iron(II) molybdate (FeMoO4) (P2/c), start: r²SCAN | spin-polarised G₀W₀@r2SCAN (with r2SCAN+U's spin-orbit coupling added) | splitting of the conduction edge between the spins by G0W0 from r2SCAN with spin-orbit coupling: 0.00 eV | margin from the conduction edge up to the lowest empty d level by G0W0 from r2SCAN with spin-orbit coupling: 0.00 eV